Simulation summary

Within DFT-HSE06, Bi3Sc2Al3O12 [Ia-3d] is found to have a calculated E<sub>gap</sub> of 4.60 eV.
ScCdKCl<sub>6</sub> [P-31c] was studied in r2SCAN+rVV10, where its ΔE<sub>f</sub> equals -2.12 eV per atom.